DFT results

[rev-vdW-DF2] monoclinic C₅H₄ in Cm, monoclinic: cell volume = 759.6 Å³, number of atoms in the cell = 90, volume per atom = 8.440 Å³
[PBEsol] hexagonal CuO (cupric oxide) in P6₃/mmc, hexagonal: cell volume (12 atoms) = 149.3 Å³
[PBEsol] trigonal AgInS₂ (silver indium sulfide) in P3m1, trigonal: cell volume = 96.45 Å³, number of atoms in the cell = 4
[r²SCAN] monoclinic Al₂Ba₃Ge₂ in C2/m, monoclinic: cell volume = 452.2 Å³, number of atoms in the cell = 14